crystal & space group & system & theory & remark & result \\
\hline
CaBaN4 & C2 & - & DFT-r2SCAN & - & Pugh's ratio B/G 2.03; vl 4.74 km s⁻¹; transverse sound velocity 2.59 km s⁻¹; mean sound speed 2.89 km s⁻¹; T_Debye 343 K; κ_min 0.88 W/mK \\
SrCaZnSbAs & Cmc21 & - & r2SCAN+rVV10 and r2SCAN & - & band center of the strongest IR absorption 179 cm-1; integrated molar absorption coefficient of the strongest IR band 320 km/mol; total integrated IR intensity 1260 km/mol; wavenumber of the highest-lying longitudinal polar phonon 255 cm-1 \\
Al2EuAs2O7 & R32 & - & DFT-r2SCAN & - & hull distance 40 meV per atom; atomization energy per atom 5.41 eV per atom; D_calc 4.24 g cm⁻³ \\
SnZnNa2Se4 & I-42m & - & GW (G₀W₀@r2SCAN) & - & calculated direct gap Eg,dir 3.061 eV \\
FeLiB2O5 & P-1 & - & r2SCAN+U & - & formation enthalpy -2.34 eV per atom \\
Au2PdF6 & P-1 & - & r2SCAN with spin–orbit coupling & The undoped crystal's own electrons and holes change the coefficient by 10 μV/K or more up to 10²⁰ per cm³ at 600 K and up to 10²¹ at 900 K, and the second set's often at heavier doping and lower temperature too. Those values, of which some even have their sign reversed, hang on the gap, and on giving electrons and holes the same relaxation time. r2SCAN usually makes a gap too narrow. HSE06 gives these bands a gap of 1.90 eV; The holes are so heavy that they may hop rather than move in bands, which the calculation assumes & 300 K undoped thermopower along the axis of third-highest σ -46 μV/K; 600 K undoped thermopower along the axis of third-highest σ 3 μV/K; 900 K undoped thermopower along the axis of third-highest σ 10 μV/K \\
tetragonal silver(II) oxide & - & hole carriers & r2SCAN with spin–orbit coupling & The undoped crystal's own electrons and holes change the coefficient by 10 μV/K or more up to 10¹⁹ per cm³ at 300 K, up to 10²⁰ at 600 K and up to 10²¹ at 900 K, and the second set's often at heavier doping and lower temperature too. Those values, of which some even have their sign reversed, hang on the gap, and on giving electrons and holes the same relaxation time. r2SCAN usually makes a gap too narrow. HSE06 gives these bands a gap of 0.89 eV & S (300 K, doping 1e+18 cm⁻³) -10 μV/K; S (300 K, doping 1e+19 cm⁻³) 377 μV/K; S (300 K, doping 1e+20 cm⁻³) 251 μV/K; S (300 K, doping 1e+21 cm⁻³) 95 μV/K \\
AlInSb2 & I-42d & substitutional Fe impurity at the In site & DFT-HSE06 & - & charge-state transition level (−1/0) referenced to the VBM 0.19 eV; charge-state transition level (−1/0) under the CBM 1.14 eV \\
P21/c Pb2O3(10-1) on P63mc BeO(10-10) & - & - & r2SCAN+rVV10 & - & separation work 1.03 J/m²; shortest distance across the interface 1.63 Å; dipole potential step across the interface -0.11 eV \\
PdV5 & Cmmm & -1.5% uniaxial strain along [001] & SevenNet-l3i5 (machine-learned potential) & without LO-TO splitting & top zone-centre optical mode 269 cm-1 \\
CdAg4Ge2S7 & Cc & - & r2SCAN with spin–orbit coupling & The undoped crystal's own electrons and holes change the coefficient by 10 μV/K or more up to 10¹⁸ per cm³ at 900 K, and the second set's often at heavier doping and lower temperature too. Those values hang on the gap, and on giving electrons and holes the same relaxation time. r2SCAN usually makes a gap too narrow. HSE06 gives these bands a gap of 1.85 eV & intrinsic σ/τ at 900 K 0.0084 ×10¹⁸ per Ω m s \\
SnCdCu2Se3S & Cm & mobile electrons & r2SCAN with spin–orbit coupling & The undoped crystal's own electrons and holes change the coefficient by 10 μV/K or more up to 10¹⁸ per cm³ at 300 K, up to 10¹⁹ at 600 K and up to 10¹⁹ at 900 K, and the second set's often at heavier doping and lower temperature too. Those values hang on the gap, and on giving electrons and holes the same relaxation time. r2SCAN usually makes a gap too narrow. HSE06 gives these bands a gap of 0.71 eV & peak thermoelectric power factor per relaxation time at 300 K for a thermopower magnitude of 100 μV/K or more 0.64 ×10¹⁰ W/(m K² s) \\
Co2Sc6Si & Immm & - & DFT-r2SCAN & - & orbital-resolved DOS at EF for Sc 3d (eV⁻¹ per Sc atom) 0.45; orbital-resolved DOS at EF for Co 3d (eV⁻¹ per Co atom) 0.24; orbital-resolved DOS at EF for Si 3p (eV⁻¹ per Si atom) 0.044 \\
Na2Fr2TeSe & Imma & - & r2SCAN+D4 & doubtful: it includes the strain energy of another functional's geometry & formation enthalpy -1.23 eV per atom \\
C4H20B4Br2N2O6 & P-1 & at 3 GPa & rVV10 & doubtful & CBM effective mass 8.52 mₑ \\
CdLuCsTe3 & Cmcm & - & r2SCAN and r2SCAN+rVV10 & - & clamped-ion dielectric permittivity ε(∞) 6.11; ionic dielectric constant 5.65; optical index n 2.47; optical anisotropy Δn 0.425; optical reflectivity at photon energies below Eg 0.180; electronic dipole polarizability 32.6 Å³ per formula unit \\